Computed values

half-Heusler CdLiP was studied in r2SCAN, harmonic, where its first phonon bandgap edge ratio f_upper/f_lower from r2SCAN (1 when no gap exists) equals 1.75, its r2SCAN zero-point vibrational energy equals 39.2 meV/atom and its r2SCAN vibrational entropy at 298 K equals 88.5 J/(mol K).